First-principles data

Task: estimate the HSE06 result for O(i) in amorphous Zr18.18Al18.18O63.64 (at.%) (site-averaged, E_F − E_VBM = 0, O2 molecules as the reservoir) (remark: this method failed its lab check; a learned potential made the glass).
Answer: formation energy in charge state +1 -0.20 eV, formation energy in charge state 0 0.61 eV, formation energy in charge state -1 2.93 eV and formation energy in charge state -2 4.72 eV

Q: What does r2SCAN give for C(O) in amorphous La18.18Si18.18O63.64 (at.%) (site-mean value, E_F = 0 eV relative to the VBM, reservoirs graphite and molecular O2) (remark: the same calculation in HSE06 failed its lab check; a learned potential made the glass)?
A: The formation energy in charge state +2 is 4.21 eV, the formation energy in charge state +1 is 5.89 eV, the formation energy in charge state 0 is 8.24 eV, the formation energy in charge state -1 is 10.70 eV and the formation energy in charge state -2 is 13.72 eV.

Task: estimate the HSE06 result for F(N) in amorphous Si36.36N18.18O45.45 (at.%) (site-averaged, E_F at the VBM, chemical potentials referenced to molecular F2 and N2) (remark: this method failed its lab check in oxides; a learned potential made the glass; HSE06 spreads holes too much in silica; a lower structure may be missing; the carrier often lies away from the defect).
Answer: formation energy in charge state +1 -1.38 eV and formation energy in charge state -1 4.15 eV

Q: What does r2SCAN give for interstitial Cu in amorphous ZnSnO3 (mean over sites, Fermi level at the valence band's top, against fcc Cu) (remark: the same calculation in HSE06 failed its lab check; a learned potential made the glass)?
A: The formation energy in charge state +3 is -1.70 eV, the formation energy in charge state +2 is -1.77 eV and the formation energy in charge state +1 is -0.61 eV.